Simulation summary

Calculations on wurtzite aluminium nitride with vdW-DF-C09 yield a unit cell volume (Z = 2) of 42.45 Å³ and a volume per atom of 10.61 Å³. With HSE06, we obtain for CoPt (space group No. 51) (remark: not the ground state) a unit cell volume (Z = 2) of 56.71 Å³. Calculations on Zn4SeTe3 (space group No. 25) with Stillinger-Weber (force field) yield a unit cell volume of 215.4 Å³ and a number of formula units Z of 1. Calculations on Ni14Cu10Ag3 (space group No. 164) with r²SCAN yield a unit cell volume (27 atoms) of 315.4 Å³. With r²SCAN, we obtain for ScPd6Bi (space group No. 225) a unit cell volume of 524.8 Å³ and a number of formula units Z of 4. Calculations on Lu3CoGa5 (space group No. 189) with r²SCAN yield a unit cell volume (Z = 1) of 161.5 Å³. With CHGNet 0.3.0 (machine-learned potential), we obtain for MgCdZn2O4 (space group No. 38) a unit cell volume of 225.4 Å³ and a number of formula units Z of 2. Calculations on Mn7C (space group No. 65) with r²SCAN yield a unit cell volume (Z = 4) of 428.8 Å³. With r²SCAN, we obtain for SrBiAs (space group No. 11) a unit cell volume (6 atoms) of 184.5 Å³ and a volume per atom of 30.75 Å³. Calculations on Ni4Ga5Sb (space group No. 156) with r²SCAN yield a unit cell volume (10 atoms) of 143.7 Å³. Calculations on Cd2Zn3Se2Te3 (space group No. 8) with PET-OMat-S (machine-learned potential) yield a unit cell volume of 592.2 Å³ and a number of formula units Z of 2. Calculations on AlLuO3 (space group No. 156) with MACE-MPA-0 (machine-learned potential) yield a unit cell volume (5 atoms) of 61.83 Å³ and a volume per atom of 12.37 Å³.